According to HSE, a neutral Hf vacancy in a sheet of Hf2SnS6 (36-atom cell) has an electron affinity (EA) of 5.43 eV.
At the r²SCAN level, the (001) surface of SrAl2O4 (P21) (ending in Sr over O, from the bulk band edges) shows a surface electron affinity (EA) of 0.41 eV.
According to HSE, an orthorhombic Y3AlO6(010) slab (No. 36) (2 O termination above O, from the bulk band edges) has a surface electron affinity (EA) of 1.89 eV.
According to r2SCAN+D4, an orthorhombic K2TlPO4(100) slab (No. 44) (slab thickness = 8.5 Å) has a surface electron affinity (EA) of 2.69 eV.
At the r²SCAN level, the (11-20) surface of PKU-5 (Al4B6O15) (ending in O over Al, from the bulk band edges) shows a surface electron affinity (EA) of 1.64 eV.
At the HSE level, a monoclinic LaCuMnSe3(001) slab (No. 11) (Se termination above MnSe, from the bulk band edges) shows a surface electron affinity (EA) of 4.16 eV.
According to r²SCAN, a monoclinic InAl3As3Sb(010) slab (No. 8) (slab thickness = 8.3 Å) has a surface electron affinity (EA) of 4.01 eV.
According to r2SCAN+U, the (013) surface of Ag2MgFeF7 (Imma) (ending in 2 F over F, from the bulk band edges) has a surface electron affinity (EA) of 4.46 eV.
At the HSE level, a monoclinic MgCd2Te3(010) slab (No. 9) (MgCdTe2 termination above MgCdTe2, from the bulk band edges) shows a surface electron affinity (EA) of 3.83 eV.
At the HSE level, a monoclinic Ca2V3O8(110) slab (No. 12) (O termination above O and CaV, from the bulk band edges) shows a surface electron affinity (EA) of 3.51 eV.
At the HSE level, a cubic MgCr2Se4(100) slab (No. 227) (half a layer of Mg termination above 2 Se, from the bulk band edges) shows a surface electron affinity (EA) of 4.41 eV.
At the r²SCAN level, a triclinic Bi4MgO8(10-1) slab (No. 2) (Bi termination above O, from the bulk band edges) shows a surface electron affinity (EA) of 3.36 eV.